* PtRu8 in I4/mmm: PET-OMat-S (machine-learned potential) E_form 0.07 eV per atom
* CeCu2Si2, (100)-oriented film, about 8 Å thick, with La for the outermost Ce: DFT (r2SCAN) work function Φ 3.75 eV
* In2SbSe in P4/mmm: r2SCAN+rVV10 atomic volume 26.1 A^3/atom
* LiMgAlF6 in P321: DFT (r2SCAN) frequency of the strongest IR mode 591 cm-1, maximum IR mode intensity 628 km/mol, total infrared intensity 2802 km/mol, highest polar LO phonon frequency 724 cm-1
* Si–C–N glass (42 at.% Si, 42 at.% C and 16 at.% N, 2.716 g/cm3): r2SCAN+rVV10 (remark: a learned potential made the glass) Cahill-Pohl minimum thermal conductivity at room temperature 1.6 W/(m·K), high-temperature limit of the Cahill-Pohl minimum thermal conductivity 2.4 W/(m·K), speed of sound (longitudinal) 10.1 km s⁻¹, transverse sound velocity 6.19 km s⁻¹
* Ga4TiO8 (71-1) surface in C2/m, Ga4TiO8-terminated, with Ga4TiO8 beneath, from the bulk band edges: hybrid DFT (HSE06) conduction band minimum below the vacuum level 4.45 eV
* trigonal Sm2O2S (0001)/rhombohedral Ba3Nb2O8 (0001) interface: r2SCAN+rVV10 work of separation 0.649 J m⁻², minimum interfacial distance 2.36 Å, interface dipole barrier 2.33 eV
* Ni2As in P4/nmm, on the lattice of Cu2As: DFT (r2SCAN) out-of-plane (c-axis) ρλ product 10.53 10⁻¹⁶ Ω m²
* Mn2Co4Zn3 in P-3m1: r2SCAN + SOC spin contribution to the magnetization 1.31 T
* zinc-blende BeS in F-43m: DFT (r2SCAN) E_above_hull 0.0 meV atom⁻¹, cohesive energy 4.60 eV per atom, density ρ 2.36 g/cm^3 [expt.: cohesive energy 824 kJ/mol (heats of formation), density 2.36 g/cm³ (cubic, 298 K)]
* La3Pd4Sn4 in Immm: DFT (r2SCAN) resistivity–mean free path product along the worst axis 28.1 ×10⁻¹⁶ Ω m²
* C2H4N2Se2 in P2_1/c: r2SCAN+D3(BJ) electron band mass 1.10 m_e
* LaMn2P2 in I4/mmm: DFT (r2SCAN) ratio of absorption cross-section to particle volume for a small sphere suspended in water at wavelengths of 400 to 700 nm 13 μm²/μm³, ratio of absorption cross-section to particle volume for a small sphere suspended in water at wavelengths of 700 to 1350 nm 4.8 μm²/μm³
* ScZr3N4 (101) surface in C2/m: DFT (r2SCAN) work function Φ 2.01 eV
* MgSn2O3 in Pnma, 119Sn Mössbauer parameters: DFT (r2SCAN) average Mössbauer isomer shift (IS) referenced to CaSnO3 or SnO2 2.61 mm/s
* BaAgCuGeS4 in C2: hybrid DFT (HSE06) calculated minimum direct band gap 1.84 eV
* IrI3 in C2/m: r2SCAN+rVV10 nearest-neighbour Ir–I distance 2.67 Å
* cubic Ca (110)/hexagonal BaNiO3 (10-10) interface: r2SCAN+rVV10 (remark: this method failed a lab check: work of separation) work of separation 2.91 J m⁻²
* Rb3NaMn2O8 in P-3m1: hybrid DFT (HSE06) largest sphere-integrated Mn moment magnitude 0.80 μB
* Ni15Al4Sn in P4/mmm: DFT (r2SCAN) spontaneous magnetization 0.20 T, spin polarization at the Fermi level -62 %
* Ba3Zn5In2O11 in F-43m, hole carriers: r2SCAN + SOC (remark: The holes are so heavy that they may hop rather than move in bands, which the calculation assumes) thermopower at 600 K for a doping level of 1e+18 cm⁻³ 805 μV K⁻¹, thermopower at 600 K for a doping level of 1e+19 cm⁻³ 607 μV K⁻¹, thermopower at 600 K for a doping level of 1e+20 cm⁻³ 408 μV K⁻¹, thermopower at 600 K for a doping level of 1e+21 cm⁻³ 208 μV K⁻¹
* MgMnTeO6 in P-31c: r2SCAN+U 2p orbital population per O atom (occupied states) 5.0, mean energy of the filled oxygen 2p states measured from the valence band edge -2.63 eV
* Li3V5O10 in P-1: r2SCAN+U bulk modulus B 97 GPa
* K4Al3Si3O12Cl in P-43n, at 300 K: DFT (r2SCAN) cubic anharmonic force as a percentage of the harmonic force at classical thermal displacements 14, four-phonon scattering as a percentage of all scattering of heat-carrying phonons 9, percentage of lattice thermal conductivity from wave-like tunnelling 23
* Hf2NiAsP in P6_3/mmc: DFT (r2SCAN) C11 294 GPa, C12 144 GPa, C13 112 GPa, C33 201 GPa, C44 98.1 GPa
* ScNb2Al in P4/mmm: hybrid DFT (HSE06) atomic volume 18.3 A^3/atom
* LaScAu2Ga2 in P-3m1: DFT (r2SCAN) average QTAIM charge of La 1.64 e, average QTAIM charge of Sc 1.62 e, average QTAIM charge of Au -1.52 e, average QTAIM charge of Ga -0.11 e
* NbPt2 in Immm: DFT (r2SCAN) vibrational contribution to the free energy at 50 K 25 meV atom⁻¹, vibrational contribution to the free energy at 100 K 21 meV atom⁻¹, vibrational contribution to the free energy at 200 K -1 meV atom⁻¹, vibrational contribution to the free energy at 298 K -34 meV atom⁻¹, vibrational contribution to the free energy at 600 K -180 meV atom⁻¹, vibrational contribution to the free energy at 1000 K -432 meV atom⁻¹
* BaRhAuSb2 in P4/nmm: r2SCAN+rVV10 5p orbital population per Ba atom (occupied states) 6.0, barycentre of the filled part of the Ba 5p band referenced to the Fermi energy -13.37 eV, 4d orbital population per Rh atom (occupied states) 8.5, barycentre of the filled part of the Rh 4d band referenced to the Fermi energy -2.52 eV, 5d orbital population per Au atom (occupied states) 9.7, barycentre of the filled part of the Au 5d band referenced to the Fermi energy -4.59 eV
* InBrCl4 in C2/c: r2SCAN+rVV10 nearest-neighbour Br–Cl distance 2.40 Å, nearest-neighbour In–Cl distance 2.52 Å
* Y2PtN2 in I4/mmm: DFT (r2SCAN) Y-projected mean phonon frequency 183 cm-1, Pt-projected mean phonon frequency 101 cm-1, N-projected mean phonon frequency 466 cm-1
* ordered CdTe0.25Se0.75 in R3m, antisite tellurium on the cadmium sublattice, site 3a at 0 0 0.49, in the growth that favours it most: r2SCAN+rVV10 with HSE06 band edges (remark: further charges may be stable) ΔH_f (E_F = E_VBM + E_g/2) 1.75 eV